Simulation summary

Ga(SO4)F [C2/c]
functional: r²SCAN
nearest-neighbour S–O distance: 1.47 angstrom
nearest-neighbour Ga–F distance: 1.90 angstrom

Mg2Cd2HgSeTe4 [Cm]
functional: GGA-PBEsol
average electron effective mass: 0.09 m₀

AuAgNb [P4/nmm]
functional: r²SCAN
smallest silver–silver separation d_min: 2.85 angstrom
smallest gold–gold separation d_min: 2.85 angstrom
smallest niobium–niobium separation d_min: 2.85 angstrom

Hf2MnAl3 [P63/mmc]
functional: r²SCAN
Fermi-level DOS including spin-orbit effects: 0.46 per eV per atom
cohesive energy Ec including the spin-orbit interaction: 4.83 eV/atom